Computed values

HSE gives cubic intermetallic MnAl in Pm3̄m (remark: doubtful) a unit cell volume of 29.82 Å³, a number of formula units Z of 1 and a volume per atom of 14.91 Å³.

PBE+D3(BJ) predicts that monoclinic PbGeAs₂ in Cm has a volume of the conventional unit cell of 606.5 Å³ and a number of atoms in the cell of 24.

HSE predicts that enargite-type Cu₃PSe₄ has a unit cell volume (16 atoms) of 332.7 Å³.

GGA-PBEsol predicts that ferroelectric LiTaO₃ has a cell volume (hexagonal axes) of 315.8 Å³ and a number of atoms in the cell of 30.

SevenNet-l3i5 (machine-learned potential) gives YScIn2AlN5 in Imm2 a volume of the conventional unit cell (Z = 2) of 247.3 Å³.

vdW-DF2 gives tetragonal Cu₂ZnSnS₄ (copper zinc tin sulfide) in I4̄ a volume of the unit cell of 367.7 Å³, a number of formula units Z of 2 and a volume per atom of 22.98 Å³.

PET-OMAD-S (machine-learned potential) gives orthorhombic intermetallic TaNbW₁₂ in Cmmm a volume of the conventional unit cell of 446.2 Å³ and a number of formula units Z of 2.

GFN1-xTB (tight binding) gives wurtzite InP in P6₃mc a volume of the unit cell (Z = 2) of 106.8 Å³.

r2SCAN+rVV10 predicts that CoGaAl2 in Cmcm has a volume of the conventional unit cell of 219.2 Å³ and a number of atoms in the cell of 16.

vdW-DF3-opt1 predicts that HgZn2S2Se in Cm has a unit cell volume (12 atoms) of 267.5 Å³.

DFT-LDA predicts that orthorhombic intermetallic Ir₂Ru in Immm has a cell volume of 81.61 Å³ and a number of formula units Z of 2.

r2SCAN+rVV10 predicts that hexagonal KZr₂Te₃ (potassium zirconium telluride) in P6̄m2 has a volume of the unit cell of 171.0 Å³ and a number of formula units Z of 1.

DFT-LDA predicts that monoclinic VPt₂S₆ (vanadium platinum sulfide) in C2/m has a cell volume (18 atoms) of 301.2 Å³.

r2SCAN+rVV10 gives monoclinic Ba₆BiTe₂At₃ in C2/m a volume of the unit cell of 1076 Å³ and a number of formula units Z of 2.

r²SCAN gives monoclinic Nd₅GaGe₂O₁₃ in P2₁/m a unit-cell volume (42 atoms) of 594.3 Å³ and a volume per atom of 14.15 Å³.

GGA-PBE gives fcc Ag a cell volume (4 atoms) of 71.44 Å³.